crystal  space group  case  expt.  theory  remark  electron effective mass [mₑ]
Li1 Mn1 Sb1  #129  -  -  r2SCAN  -  0.81
zinc-blende ZnSe  -  +2% uniaxial strain parallel to [001]  unstrained ZnSe (F-43m): electron mass 0.142 m_e  PBE  -  0.08
Ba1 Ca1 O6 Ti2  #6  external pressure of 12 GPa  -  PW91  -  0.56
SiGe  P21/m  +1.2% biaxial strain in the (001) plane  -  PBE  -  0.14
B1 strontium telluride  -  external pressure of 0.5 GPa  -  PBE  -  0.36
Zr2Pt3AgSb3  Imm2  -  -  r2SCAN+rVV10  -  0.74
Mg1 Mn2 Sb2  #164  -  -  r2SCAN  -  0.64
AlBAs2  P-4m2  +1% biaxial strain in the (001) plane  -  PBE+D3(BJ)  -  0.21
antifluorite rubidium sulfide  -  -  -  r2SCAN+D4  -  0.36
rock-salt KCl  Fm-3m  at 4 GPa  KCl (Fm-3m) at ambient pressure: electron mass 0.922 m_e (polaron mass, cyclotron resonance)  LDA  -  0.40
Mg2 N2 Sr1  #164  -  -  r2SCAN+rVV10  -  0.48
Cu1 S2 Sc1  #156  uniaxial ε_[0001] = +1.6%, ε⊥ = 0  -  rev-vdW-DF2  -  0.74
Al1 Ga1 N2  #115  -  -  r2SCAN  -  0.26
rock-salt SrS  Fm-3m  -0.5% uniaxial strain along [001]  -  PBE  doubtful  0.40
Al2 Ge1 Mg1 N4  #82  constrained to the MgGa2GeN4 lattice  -  vdW-DF-cx  -  0.24
Al1 As1 In1 P1  #25  (001) plane strained biaxially by -0.5%  -  PBEsol+D3(BJ)  doubtful  0.10
AlBN2  P3m1  -2.25% uniaxial strain along [1-100], other dimensions held  -  r2SCAN  -  0.49
HgZn2S3  P3m1  -  -  AM05  -  0.11
Al1 N6 Sc5  #157  constrained to the Ga5AlN6 lattice  -  vdW-DF-cx  -  1.02
CuMn2InTe4  I-42m  -  -  PBE  -  0.69
Cd5 I2 Te4  #8  -  -  r2SCAN  -  0.18
Al1 In1 N2  #160  -  -  rSCAN  -  0.16
indium oxyfluoride  #166  -  -  LDA  -  0.20
half-Heusler TaCoSn  F-43m  -  -  LDA (VWN)  -  1.22
LiZn2BO4  Pmn21  -  -  r2SCAN  -  0.42
löllingite (iron diarsenide)  -  -  -  r2SCAN  -  1.33
Ba2Mg4SbAs3  Cm  -  -  LDA  doubtful  0.34
Ba3 Pb1 Se4  #221  -  -  WC  -  0.18
O3 Rb2 Sn2  #166  -  -  r2SCAN+rVV10  -  0.45
Ga1 In2 P3  #8  Cm-type ordering  -  WC  -  0.08
C2 Hf1 Si1  #156  +3% uniaxial strain parallel to [1-100]  -  PBEsol  -  0.32
α-quartz SiO2  P3121  +2% biaxial strain in the (0001) plane, other dimensions held  SiO2 (amorphous): electron mass 0.5 m_e (film, tunnelling effective mass, thermally grown thin oxide, Fowler-Nordheim tunnelling)  mBJ  -  0.57